[Boltzmann equation in PET-MAD, on a structure that the potential relaxed and DFT didn't] Ca2YMg2ON3 (space group #160), temperature: 300, grain: 20: mean phonon thermal conductivity κph at 300 K and 20 nm grain size from the Boltzmann transport equation with a machine-learned interatomic potential = 4.25 W/m·K